When Ba3AgFe2O9 in P-3m1 is calculated with r2SCAN+U, the Ag 4d contribution to N(E_F) in states per eV per Ag atom is 0.29, the Ba 5d contribution to N(E_F) in states per eV per Ba atom is 0.005, the Fe 3d contribution to N(E_F) in states per eV per Fe atom is 0.073 and the O 2p contribution to N(E_F) in states per eV per O atom is 0.24. When migration of the Cu interstitial in WS₂ (bulk 2H, +1 charge state) is calculated with DFT-r2SCAN (remark: this method missed its lab check), the migration barrier in the (0 0 1) plane is 0.47 eV. We ran r2SCAN+SOC on GeSb₂Se₄ in R3m (remark: The undoped crystal's own electrons and holes change the coefficient by 10 μV/K or more up to 10¹⁹ per cm³ at 300 K, up to 10²⁰ at 600 K and up to 10²⁰ at 900 K, and the second set's often at heavier doping and lower temperature too. Those values, of which some even have their sign reversed, hang on the gap, and on giving electrons and holes the same relaxation time. r2SCAN usually makes a gap too narrow. HSE06 gives these bands a gap of 0.08 eV) and found that its undoped a-axis Seebeck coefficient at 300 K is 21 μV K⁻¹, its undoped a-axis Seebeck coefficient at 600 K is 16 μV K⁻¹, its undoped a-axis Seebeck coefficient at 900 K is -12 μV K⁻¹, its intrinsic Seebeck coefficient along the c axis at 300 K is 123 μV K⁻¹, its intrinsic Seebeck coefficient along the c axis at 600 K is 116 μV K⁻¹ and its intrinsic Seebeck coefficient along the c axis at 900 K is 34 μV K⁻¹. When a (11-20)-oriented surface of Sr₂SbBr in R-3m (film 4.7 angstroms in thickness) is calculated with DFT-HSE06, the calculated band-gap energy is 1.72 eV. We ran DFT-r2SCAN on YbCuAl₂ in R-3m and found that its unscreened free-electron (Drude) plasma energy is 3.68 eV, its unscreened plasma energy (minimum over polarisation directions) is 3.40 eV, its energy of the lowest plasmon mode is 14.85 eV, its localised surface plasmon Q factor (−ε_1/ε_2) for 633 nm light is 0.56, its absorptance averaged over the solar spectrum in the opaque limit is 35 % and its luminous transmittance of a 10 nm thick film is 28 %. When Mg₄MnO₅ in C2/m (T/K = 300) is calculated with r2SCAN+U, the lattice contribution to the thermal conductivity is 17 W/(m K), the phonon thermal conductivity of the isotopically pure crystal is 18 W/(m K), the κ_ph with boundary scattering for 100 nm grains is 10 W/(m K), the thermal diffusivity due to phonons is 5.1 mm²/s, the constant-volume volumetric heat capacity ρc_v is 3.29 MJ/(m³ K) and the anharmonic phonon line width in % of frequency (heat-capacity-weighted average) is 1.2. We ran DFT-r2SCAN on a configurationally random alloy of Sc₀.₅V₀.₅N in Fm-3m and found that its average volume per atom is 10.1 Å^3/atom. When TaCu₂Zn in P4mm is calculated with DFT-r2SCAN, the electronic density of states N(E_F) with SO coupling is 0.49 per eV per atom and the E_coh with spin-orbit coupling is 4.18 eV atom⁻¹.